Computed values

According to MACE-MPA-0 (machine-learned potential), HfSn$_{3}$O$_{8}$ (space group C2, #5) has a unit cell volume (Z = 2) of 604.9 Å³.

At the DFT-PBEsol level, ZrNbCGe (space group P$\bar{3}$m1, #164) shows a unit cell volume of 120.5 Å³ and a number of formula units Z of 2.

According to MACE-MPA-0+D3(BJ) (machine-learned potential), ZnHfO3 (space group R3c) has a unit cell volume (hexagonal axes, Z = 6) of 351.2 Å³.

According to DFT-PBE, HfNbN (space group P4/nmm, #129) has a unit cell volume of 85.43 Å³ and a number of formula units Z of 2.

According to DFT (LDA), Mo$_{3}$WS$_{8}$ (space group Imm2, #44) has a unit-cell volume of 405.4 Å³ and a number of formula units Z of 2.

At the PET-OMat-S (machine-learned potential) level, Sr$_{2}$CaIn$_{2}$As$_{4}$ (space group C2/m, #12) shows a cell volume V (Z = 2) of 537.9 Å³ and a volume per atom of 29.88 Å³.

At the revPBE+D3(BJ) level, ordered BiSb$_{3}$Se$_{0.5}$S$_{0.5}$Te$_{5}$ (space group Pm, #6) shows a cell volume V of 596.9 Å³ and a number of atoms in the cell of 20.

According to PBEsol+U, Ra$_{2}$ErMoO$_{6}$ (space group Fm$\bar{3}$m, #225) (remark: doubtful) has a unit-cell volume (Z = 4) of 590.4 Å³.

According to PET-OMAD-S (machine-learned potential), GeLi2S2Se2Zn (space group C2) has a unit cell volume of 334.2 Å³ and a number of formula units Z of 2.

According to DFT (LDA), YScTa2O8 (space group P2) has a volume of the conventional unit cell (12 atoms) of 135.1 Å³.

According to DFT-PBEsol, Ti2Ta2NbRu5 (space group P4/mmm) has a volume of the conventional unit cell of 150.0 Å³ and a number of atoms in the cell of 10.

According to r²SCAN+U, LiV$_{2}$F$_{6}$ (space group P4$_{2}$/mnm, #136) has a cell volume V (18 atoms) of 202.0 Å³ and a volume per atom of 11.22 Å³.

At the DFT-r2SCAN level, Ba2HfRuO6 (space group P4/mmm) (remark: not the ground state) shows a unit cell volume of 137.2 Å³ and a number of atoms in the cell of 10.

At the rev-vdW-DF2 level, PNO (space group Cc, #9) shows a conventional cell volume (Z = 4) of 148.7 Å³.

According to DFT-r2SCAN, NiAsTe (space group Pmn2$_{1}$, #31) has a unit cell volume of 116.6 Å³ and a number of formula units Z of 2.

According to DFT-r2SCAN, La2PtZnN (space group P4/mmm) has a unit cell volume of 103.6 Å³ and a number of atoms in the cell of 5.

At the vdW-DF level, Pb$_{5}$HgS$_{3}$Te$_{3}$ (space group P3m1, #156) shows a volume of the unit cell (12 atoms) of 391.9 Å³.

According to DFT-r2SCAN, CsFeS$_{2}$ (space group Immm, #71) has a unit cell volume (16 atoms) of 474.2 Å³.

According to MACE-MPA-0 (machine-learned potential), WGa$_{2}$SbO$_{8}$ (space group Cmmm, #65) has a unit cell volume of 271.0 Å³ and a number of formula units Z of 2.

At the r²SCAN+rVV10 level, RhAsSe (space group P213) shows a unit cell volume of 210.5 Å³ and a number of atoms in the cell of 12.

At the DFT-PBEsol level, Ga$_{2}$Al$_{2}$N$_{3}$P (space group Cm, #8) shows a conventional cell volume (Z = 2) of 207.5 Å³.

At the DFT-r2SCAN level, Lu$_{3}$B$_{2}$N$_{3}$ (space group Cmmm, #65) shows a volume of the conventional unit cell of 184.5 Å³, a number of atoms in the cell of 16 and a volume per atom of 11.53 Å³.

According to vdW-DF-cx, ZrTa$_{2}$C$_{3}$ (space group C2/m, #12) has a cell volume V (Z = 4) of 277.5 Å³ and a volume per atom of 11.56 Å³.

At the DFT-PBEsol level, Sc$_{7}$In (space group Fm$\bar{3}$m, #225) shows a unit cell volume of 740.0 Å³ and a number of formula units Z of 4.